DFT results

As2AuCl2Cu5Li6O [P4/mmm, tetragonal]
functional: DFT (r2SCAN)
unit-cell volume: 241.6 Å³
number of atoms in the cell: 17
volume per atom: 14.21 Å³

AuRhTe4 [P2/m, monoclinic]
functional: r²SCAN+rVV10
cell volume V (Z = 1): 158.9 Å³

Gd5LiTe8 [I-4, tetragonal]
functional: PBE+U
cell volume V: 831.0 Å³
number of atoms in the cell: 28
volume per atom: 29.68 Å³

BaPtAl2 [Cmcm]
functional: DFT (r2SCAN)
conventional cell volume (Z = 4): 391.8 Å³